Computed values

Formula & Space group & Method & Gravimetric N$_{2}$ uptake in the first step [%] \\
\hline
GdPd$_{2}$Pt$_{2}$ & Cmmm & DFT-r2SCAN & 0.5 \\